Simulation summary

| crystal | symmetry | system | method | remark | result |
|---|---|---|---|---|---|
| AgZnAl2 | P2/m | - | r2SCAN | - | σ_abs/V for a small spherical nanoparticle in water at λ = 400–700 nm 8.3 μm²/μm³; σ_abs/V for a small spherical nanoparticle in water at λ = 700–1350 nm 1.8 μm²/μm³ |
| InAlO₃ | R3̄ | - | HSE06 | - | theoretical min. direct gap 4.54 eV; bandgap calculated with spin–orbit coupling (SOC) 4.34 eV |
| Ho3CuSiS7 | P63 | - | r2SCAN | - | C11 140 GPa; C12 44.8 GPa; C13 57.9 GPa; C33 89.0 GPa; C44 41.8 GPa |
| Ca₄Au₅Si₃ | Cm | - | r2SCAN | - | C46 -5.3 GPa |
| LaV₂Ir₂ | I4/mmm | - | r2SCAN | - | unscreened free-carrier plasma energy ħω_p 3.38 eV; minimum unscreened plasma energy over polarizations 2.03 eV; energy of the lowest plasmon mode 12.84 eV; total solar absorptance of an opaque surface 45 %; visible transmittance T_vis at a film thickness of 10 nm 21 %; width of the hyperbolic frequency range 0.00 eV |
| NaFe2Cl8 | C2/m | - | r2SCAN+U+rVV10 shifted to the HSE06 gap | - | theoretical absorption onset energy minus bandgap 0.17 eV; photon energy hν at the 10 per micron onset of direct absorption 1.90 eV; direct absorption coefficient at 589 nm 7.9 per μm; ideal solar cell efficiency for a 0.5 μm thick absorber with direct absorption only 24.2 % |
| Mg5In8Sn | I-4 | - | r2SCAN | - | width of the hyperbolic frequency range 0.00 eV; mean imaginary part of the interband dielectric function from 800 to 2500 nm 98 |
| CeFeH₅ | Immm | - | r2SCAN | - | degree of transport spin polarisation -82 % |
| ordered Cd₀.₅Hg₀.₅S | P2₁/m | - | r2SCAN+rVV10 | - | lattice parameter a 6.269 Å; b 3.997 Å; cell parameter along the c axis 7.799 Å; density 6.426 g cm⁻³; mean nearest-neighbour distance 2.468 Å; β (conventional cell) 94.12 degrees |
| LiZrSe₂ | Fd3̄m | - | r2SCAN | - | lowest plasma energy ħω_p over all polarisations 3.26 eV; ratio of the second-largest to the largest principal plasma energy 1; solar absorptance of a flat surface 64 %; visible light transmittance of a film 200 nm thick 25 %; LSPR quality factor −ε′/ε″ (λ = 555 nm) 0.00; reflectance (555 nm) 20 % |
| Tl3NbSe4 | I-43m | (110) surface, ending in half a plane of Tl over Se | r2SCAN+rVV10 | - | theoretical band gap at the surface 2.18 eV |
| β-AlInₓGa₁₋ₓO₃ (x = 0.25)/β-(AlₓGa₁₋ₓ)₂O₃ (x = 0.625) heterojunction, pseudomorphic on β-Al₁.₂₅Ga₀.₇₅O₃(2̄01) | - | - | a dielectric-dependent hybrid + SOC | this method failed a lab check: barrier for holes | hole barrier from β-AlIn₀.₂₅Ga₀.₇₅O₃ into β-Al₁.₂₅Ga₀.₇₅O₃ 0.330 eV |
| C₁₄H₁₂F₂MnO₆ | P2₁/c | - | r2SCAN+rVV10 | - | mean Bader charge on manganese atoms 1.63 e; mean Bader charge on hydrogen atoms 0.27 e; mean Bader charge on carbon atoms 0.31 e; mean Bader charge on oxygen atoms -1.29 e; mean Bader charge on fluorine atoms -0.70 e |
| Sc₂CuGa₃ | P3m1 | - | r2SCAN | - | C11 196 GPa; C12 69.5 GPa; C13 44.9 GPa; C33 151 GPa; C44 80.2 GPa; C14 2.5 GPa |
| Nb₂.₅V₂.₅Se₄ | I4/m | disordered solid solution | r2SCAN | - | ΔHf -0.78 eV per atom |
| FeCo₄Zn₂Sn | P4/mmm | - | LDA | - | density of states within about 0.2 eV of the Fermi energy 0.505 states/eV per atom; spin polarization near the Fermi level 16.38 %; G_Hill 79.01 GPa; VRH Young's modulus 210.7 GPa; elastic stiffness constant C11 355.8 GPa; elastic stiffness constant C12 89.08 GPa |